Calculated properties

When pyroxene-type BiGaO3 is calculated with DD-RSH-CAM, the calculated DD-RSH-CAM band gap is 3.83 eV.